{"formula": "beta-iron tetraphosphide", "xc": "r2SCAN", "√⟨u²⟩ per Cartesian component for Fe at 298 K [Å]": 0.051, "√⟨u²⟩ per Cartesian component for P at 298 K [Å]": 0.059}
{"formula": "monoclinic CoGe", "sg": "C2/m", "xc": "r2SCAN", "√⟨u²⟩ per Cartesian component for Co at 298 K [Å]": 0.069, "√⟨u²⟩ per Cartesian component for Ge at 298 K [Å]": 0.075}
{"formula": "La₄NiCo₃O₁₂", "sg": "#2", "xc": "r2SCAN+U", "√⟨u²⟩ per Cartesian component for La at 298 K [Å]": 0.072, "√⟨u²⟩ per Cartesian component for Ni at 298 K [Å]": 0.060, "√⟨u²⟩ per Cartesian component for Co at 298 K [Å]": 0.057, "√⟨u²⟩ per Cartesian component for O at 298 K [Å]": 0.084}
{"formula": "LaYS₃ (lanthanum yttrium sulfide)", "sg": "#62", "xc": "r2SCAN+rVV10", "√⟨u²⟩ per Cartesian component for La at 298 K [Å]": 0.109, "√⟨u²⟩ per Cartesian component for Y at 298 K [Å]": 0.091, "√⟨u²⟩ per Cartesian component for S at 298 K [Å]": 0.111}
{"formula": "ordered Ag₂Te₀.₅Se₂.₅", "sg": "#87", "xc": "r2SCAN", "√⟨u²⟩ per Cartesian component for Ag at 298 K [Å]": 0.124, "√⟨u²⟩ per Cartesian component for Te at 298 K [Å]": 0.101, "√⟨u²⟩ per Cartesian component for Se at 298 K [Å]": 0.142}
{"formula": "Sc5As4Te", "sg": "Immm", "xc": "r2SCAN", "√⟨u²⟩ per Cartesian component for Sc at 298 K [Å]": 0.084, "√⟨u²⟩ per Cartesian component for As at 298 K [Å]": 0.075, "√⟨u²⟩ per Cartesian component for Te at 298 K [Å]": 0.076}
{"formula": "weberite-type Na₂Te₂O₇", "xc": "r2SCAN", "√⟨u²⟩ per Cartesian component for Na at 298 K [Å]": 0.125, "√⟨u²⟩ per Cartesian component for Te at 298 K [Å]": 0.056, "√⟨u²⟩ per Cartesian component for O at 298 K [Å]": 0.091}
{"formula": "CaIrO4", "sg": "P21", "xc": "r2SCAN", "√⟨u²⟩ per Cartesian component for Ca at 298 K [Å]": 0.095, "√⟨u²⟩ per Cartesian component for Ir at 298 K [Å]": 0.057, "√⟨u²⟩ per Cartesian component for O at 298 K [Å]": 0.085}
{"formula": "Ca₂ZnAsP", "sg": "#36", "xc": "r2SCAN", "√⟨u²⟩ per Cartesian component for Ca at 298 K [Å]": 0.100, "√⟨u²⟩ per Cartesian component for Zn at 298 K [Å]": 0.102, "√⟨u²⟩ per Cartesian component for As at 298 K [Å]": 0.085, "√⟨u²⟩ per Cartesian component for P at 298 K [Å]": 0.093}
{"formula": "ZrCoP", "sg": "#62", "xc": "r2SCAN", "√⟨u²⟩ per Cartesian component for Zr at 298 K [Å]": 0.055, "√⟨u²⟩ per Cartesian component for Co at 298 K [Å]": 0.064, "√⟨u²⟩ per Cartesian component for P at 298 K [Å]": 0.061}
{"formula": "Bi2CoRuO8", "sg": "Cmmm", "xc": "r2SCAN+U", "√⟨u²⟩ per Cartesian component for Bi at 298 K [Å]": 0.063, "√⟨u²⟩ per Cartesian component for Co at 298 K [Å]": 0.072, "√⟨u²⟩ per Cartesian component for Ru at 298 K [Å]": 0.056, "√⟨u²⟩ per Cartesian component for O at 298 K [Å]": 0.085}
{"formula": "BiIn₂TaO₈", "sg": "#65", "xc": "r2SCAN", "√⟨u²⟩ per Cartesian component for Bi at 298 K [Å]": 0.067, "√⟨u²⟩ per Cartesian component for In at 298 K [Å]": 0.066, "√⟨u²⟩ per Cartesian component for Ta at 298 K [Å]": 0.073, "√⟨u²⟩ per Cartesian component for O at 298 K [Å]": 0.084}